Simulation summary

Within HSE06 hybrid DFT, LiHg2IO6 (R-3) is found to have a theoretical least direct gap of 2.18 eV, a theoretical band gap with spin-orbit coupling of 2.10 eV and a theoretical least direct gap with spin-orbit coupling of 2.10 eV.
orthorhombic LiAuS (Fddd) was studied in r2SCAN shifted to the HSE06 gap, where its refractive index at long wavelengths equals 2.54, its electronic permittivity equals 6.44, its refractive index at 589 nm equals 2.76, its birefringence at long wavelengths equals 0.039, its birefringence at 589 nm equals 0.130 and its onset of direct absorption at 1 per μm equals 2.32 eV.
Within r2SCAN+rVV10 shifted to the HSE06 gap, triclinic C8H7EuO9S (P-1) is found to have a refractive index at long wavelengths of 1.71, an electronic permittivity of 2.92, a refractive index at 589 nm of 1.77, a birefringence at long wavelengths of 0.224, a birefringence at 589 nm of 0.288 and an onset of direct absorption at 1 per μm of 2.68 eV.
orthorhombic RbHgBrCl2 (Cmcm) was studied in r2SCAN+rVV10, where its nearest neighbours (Hg–Cl) equals 2.41 Å, its nearest neighbours (Hg–Br) equals 3.10 Å and its nearest neighbours (Rb–Cl) equals 3.22 Å.